First-principles data

compound, symmetry, method, remark, incompressibility [GPa], lab value
CaCo3O6, #63, r²SCAN, -, 133, -
Ti6GaC, #148, PBEsol, -, 128, -
CaRhIn2, #63, r²SCAN, -, 71, -
Ca2Ir2Zn3, #12, r²SCAN, -, 70, -
CrMn2Pt, P4/mmm, r²SCAN, doubtful, 131, -
C14H18Br2N2Pd, #2, r2SCAN+rVV10, -, 12, -
B1 strontium oxide, -, r²SCAN, -, 94, bulk modulus 91.2 GPa (adiabatic)
ScGaAl2S6, C2/c, r²SCAN, -, 75, -
ScTiFe4, #216, r²SCAN, -, 133, -
BaOsF6, #148, PBEsol, -, 32, -
Ca2Mg3, #123, r²SCAN, -, 28, -
Li2Ni5MnO8, #63, r2SCAN+U, -, 174, -
MnCo5Al4, R-3m, r²SCAN, -, 188, -
Ti2WHg, #123, r²SCAN, -, 151, -
indium(III) chloride, #12, BEEF-vdW, -, 15, -
Ru6Al5Ge, Cmmm, PET-MAD-S 1.6 (machine-learned potential), -, 203, -
C4H14Br2CoN2O6, #14, PBEsol, -, 13, -
PbCdSeTe, #160, PET-OMAD-S (machine-learned potential), -, 50, -
Zr2Hf4SeS, Amm2, PBEsol, -, 133, -
Cu2HgSiSe3S, Cm, r²SCAN, -, 69, -
MgCo6Si6, #191, r²SCAN, -, 204, -
Ti6IrZn5, #65, r²SCAN, -, 141, -
Sr3Al, #123, r²SCAN, -, 18, -
SnPbGe2, #26, PBEsol, -, 47, -